With HSE06+D3, we obtain for AlGeSe in P-3m1, trigonal a magnetic moment per formula unit of 0.00 μB.
With WC, we obtain for Nb₃VO₈ in C222, orthorhombic (remark: another spin order may be lower) a magnetic moment per formula unit of 0.63 μB.
With DFT (PBEsol), we obtain for Ir4Co5 in I4/mmm a magnetic moment per formula unit of 5.68 μB.
With r2SCAN meta-GGA, we obtain for Cu16Fe7ScSn8Se32 in I-42m (remark: the magnetic order is undecided) a magnetic moment per formula unit of 3.98 μB.